{"compound": "Ba₃O₁₈P₄V₂", "space_group": "P1̄", "system": "barium-site vacancy, chemical potentials from equilibrium with the compound's decomposition products, position 2i, (x, y, z) = (0.42, 0.79, 0.41)", "method": "r²SCAN with HSE06 band edges", "remark": "further charges may be stable", "formation energy with the Fermi level at midgap [eV]": 3.14}
{"compound": "C₃In₂N₆", "space_group": "R3̄c", "system": "indium self-interstitial, μi fixed by the host's decomposition phases", "method": "r²SCAN with HSE06 band edges", "remark": "further charges may be stable", "formation energy with the Fermi level at midgap [eV]": 0.61}
{"compound": "CuS₃Sb", "space_group": "R3̄", "system": "copper self-interstitial, growth conditions giving the lowest defect formation energy", "method": "r²SCAN+rVV10 with HSE06 band edges", "remark": "further charges may be stable", "formation energy with the Fermi level at midgap [eV]": 0.04}
{"compound": "KBePO4", "space_group": "Pna21", "system": "interstitial O, in the growth that favours it most", "method": "r²SCAN with HSE06 band edges", "formation energy with the Fermi level at midgap [eV]": 3.21}
{"compound": "SrSc2S4", "space_group": "Pnma", "system": "Sc on Sr's site, in the growth that favours it most", "method": "r²SCAN with HSE06 band edges", "remark": "further charges may be stable", "formation energy with the Fermi level at midgap [eV]": 0.48}
{"compound": "Zn4B6O13", "space_group": "I-43m", "system": "Al on Zn's site, in the growth that favours it most", "method": "r²SCAN with HSE06 band edges", "formation energy with the Fermi level at midgap [eV]": -0.38}
{"compound": "AsKLi₂Se₄", "space_group": "I4̄2m", "system": "arsenic-site molybdenum, growth conditions giving the lowest defect formation energy", "method": "r²SCAN+rVV10 with HSE06 band edges", "remark": "further charges may be stable", "formation energy with the Fermi level at midgap [eV]": 1.14}
{"compound": "CdSe₄Zn₃", "space_group": "P4̄3m", "system": "selenium-site fluorine, growth conditions giving the lowest defect formation energy", "method": "r²SCAN with HSE06 band edges", "formation energy with the Fermi level at midgap [eV]": 0.90}
{"compound": "Al₂GaP₃", "space_group": "Cc", "system": "aluminum-site silicon, Wyck. 4a, frac. coords. 0.5 0.08 0.5, most defect-favoring growth limit", "method": "r²SCAN with HSE06 band edges", "formation energy with the Fermi level at midgap [eV]": -0.04}
{"compound": "MoS₂Se₂W", "space_group": "P6̄m2", "system": "tungsten-site rhenium, growth conditions giving the lowest defect formation energy", "method": "r²SCAN+rVV10 with HSE06 band edges", "formation energy with the Fermi level at midgap [eV]": 0.95}
{"compound": "zinc silicate-II", "system": "oxygen self-interstitial, growth conditions giving the lowest defect formation energy", "method": "r²SCAN with HSE06 band edges", "remark": "further charges may be stable", "formation energy with the Fermi level at midgap [eV]": 3.36}
{"compound": "CdCu₂GeSTe₃", "space_group": "Cm", "system": "copper-site magnesium, growth conditions giving the lowest defect formation energy", "method": "r²SCAN+rVV10 with HSE06 band edges", "formation energy with the Fermi level at midgap [eV]": 1.09}